First-principles data

Within r2SCAN meta-GGA, orthorhombic Ra2AuTl [Pmma] is found to have a cell volume of 320.2 Å³ and a number of formula units Z of 2.